SrMn2C2 in I4/mmm
functional: PBEsol
remark: doubtful: it relaxed to a cell whose proportions differ from the given one's by over 8%
aggregate shear-wave velocity VS: 3.440 km s⁻¹
θD from the mean sound velocity: 483.2 K

kagome-staircase Ni3V2O8
functional: PBEsol
compression modulus: 148 GPa
experimental value: bulk modulus 139 GPa (orthorhombic kagome staircase, 298 K, third-order Birch-Murnaghan fit, synchrotron X-ray diffraction)

fergusonite TbTaO4, Ta(i)
functional: HSE06
remark: further charges may be stable; 4f levels left out
ε(+4/+5) − Ev: 2.95 eV
Ec − ε(+4/+5): 2.76 eV
ε(+3/+4) − Ev: 2.97 eV
Ec − ε(+3/+4): 2.73 eV
ε(+1/+3) − Ev: 3.67 eV
Ec − ε(+1/+3): 2.04 eV

BaPdBi2 in Cmcm
functional: PBEsol
atomic volume: 30.0 Å³/atom